First-principles data

Crystal & Symmetry & Theory & Result \\
\hline
C$_{20}$H$_{34}$N$_{6}$NiO$_{4}$ & #2 & r2SCAN+rVV10 & on-site magnetic moment m_Ni 1.59 μ_B \\
CsPa$_{2}$S$_{5}$ & #71 & r2SCAN+rVV10 & on-site magnetic moment m_Pa 0.46 μ_B \\
KNaAmF$_{6}$ & #2 & r2SCAN meta-GGA & on-site magnetic moment m_Am 4.55 μ_B \\
GaMo4Se8 & F-43m & r2SCAN meta-GGA & on-site magnetic moment m_Mo 0.19 μ_B \\
LiEuF$_{3}$ & #221 & r2SCAN meta-GGA & on-site magnetic moment m_Eu 6.86 μ_B \\
Ta4MnNi & I422 & r2SCAN meta-GGA & on-site magnetic moment m_Ta -0.10 μ_B; on-site magnetic moment m_Mn 2.05 μ_B; on-site magnetic moment m_Ni 0.05 μ_B \\
L10 NiPd & - & r2SCAN meta-GGA & on-site magnetic moment m_Ni 0.96 μ_B; on-site magnetic moment m_Pd 0.34 μ_B \\
FeInGaF6 & C2 & r2SCAN+U & on-site magnetic moment m_Fe 3.50 μ_B \\